When Zn2InAsN4 (Pc) is calculated with DFT (r2SCAN), the magnetization M is 0.00 μ_B/atom.

We ran PET-OMat-S (machine-learned potential) on Sc5Ni3 (P4/mmm) and found that its shear modulus (VRH average) is 31.78 GPa, its Hill-averaged Young's modulus is 83.31 GPa, its elastic stiffness constant C11 is 128.2 GPa, its elastic stiffness constant C12 is 50.04 GPa, its elastic stiffness constant C13 is 57.27 GPa and its elastic stiffness constant C33 is 85.60 GPa.

We ran r2SCAN shifted to the HSE06 gap on Tl2Ba2PbCu2O8 (I4/mmm) and found that its theoretical absorption onset energy minus bandgap is 0.59 eV, its energy at which direct absorption first reaches 10 per micrometre is 2.09 eV, its direct-transition absorption coefficient α(589 nm) is 16 per μm and its limiting efficiency of a 0.5-micrometre-thick solar cell based on the direct absorption spectrum is 16.4 %.

We ran DFT (r2SCAN) on AgScO2 (P6_3/mmc) and found that its formation enthalpy is -2.51 eV/atom.

When HoOs2 (P63/mmc) is calculated with DFT (r2SCAN), the Fermi-level DOS projected onto Ho 5d orbitals (per eV per Ho atom) is 0.41 and the Fermi-level DOS projected onto Os 5d orbitals (per eV per Os atom) is 1.20.

We ran DFT (r2SCAN) on the 155Gd Mössbauer spectrum of Ba2GdNbO6 (I4/m) and found that its isomer shift δ at the Gd site referred to a source embedded in SmPd3 is 0.44 mm/s, its Gd quadrupole interaction eQV_zz is -0.01 mm/s, its principal component of the electric field gradient at the gadolinium site is -0.025 ×10²¹ V/m² and its electric field gradient asymmetry η at the gadolinium nucleus is 0.00.

When Nb2TiVS2O6 (Amm2) is calculated with DFT (PBEsol) (remark: doubtful: the cell and its end members may not have kept one structure), the Nb2TiVO8–Nb2TiVS8 mixing energy (Cmmm endmembers as reference) is 128.7 meV atom⁻¹.

We ran r2SCAN with HSE06 band edges on O on P's site in SrAgP (P63/mmc) and found that its ZPL position for electron capture by a center of charge 0 is 0.45 eV, its reorganization energy for electron capture by the q = 0 defect is 0.28 eV, its average vibrational quantum for electron capture by a centre of charge 0 is 18 meV, its lower-bound Huang-Rhys factor for capture of an electron by the defect with charge 0 is 15.5 and its classical nonradiative multiphonon (NMP) barrier for electron capture in charge state 0 is 0.03 eV.

We ran r2SCAN+U shifted to the HSE06 gap on Fr2LiMn3F12 (R-3) and found that its ordinary-ray index of refraction at a wavelength of 589 nm is 1.59 and its index of refraction along c at a wavelength of 589 nm is 1.62.

When Sr2Mn2O4Se (Pnma) is calculated with DFT (r2SCAN), the formation enthalpy is -2.45 eV/atom.

When LiCa2AgBr6 (R3) (on the lattice of LiCa2AgCl6) is calculated with PBEsol0+SOC, the theoretical electronic band gap is 5.55 eV.

We ran DFT (r2SCAN) on Li3Sc3GeS8 (R-3m) and found that its CBM effective mass is 0.31 m_0.

When Ti3AlC2(0001) grown on RbMnF3(111) is calculated with r2SCAN+rVV10, the shortest interatomic distance across the interface is 2.14 Å and the interface dipole barrier is 0.46 eV.

We ran DFT (r2SCAN) on Rb3Na2AgF9 (C2/m) and found that its principal component of the electric field gradient at the sodium site is -0.17 ×10²¹ V/m², its electric field gradient asymmetry η at the sodium nucleus is 0.02, its unsigned quadrupole coupling constant (QCC) of Na is 0.434 MHz, its frequency of the uppermost Na NQR line is 0.217 MHz, its principal component of the electric field gradient at the silver site is -13.2 ×10²¹ V/m² and its electric field gradient asymmetry η at the silver nucleus is 0.01.

When Li2ScO2F (Pmmn) is calculated with DFT (r2SCAN), the electron density-of-states effective mass is 3.7 m_0, the conduction band effective density of states Nc at 300 K is 1.8e+20 cm^-3, the energy difference between the first and second conduction bands is 0.00 eV, the effective mass of holes is 1.3 m_0, the hole DOS mass mdh is 2.5 m_0 and the 300 K effective density of valence-band states NV is 1e+20 cm^-3.

We ran DFT (r2SCAN) on LaIrAs (P63/mmc) and found that its σ_abs/V for a small spherical nanoparticle in water at λ = 400–700 nm is 18 μm²/μm³ and its σ_abs/V for a small spherical nanoparticle in water at λ = 700–1350 nm is 7.9 μm²/μm³.